Q: What does DFT-r2SCAN give for LaMoMnSi2 (space group I-4m2, No. 119)?
A: The absolute value of eQV_zz/h at the molybdenum nucleus is 3.02 MHz, the Mo NQR frequency ν_NQR (highest line) is 0.906 MHz, the Vzz at the Mn nucleus is 3.04 ×10²¹ V/m², the Mn quadrupolar asymmetry parameter ηQ is 0.00, the absolute value of eQV_zz/h at the manganese nucleus is 24.3 MHz and the Mn NQR frequency ν_NQR (highest line) is 7.28 MHz.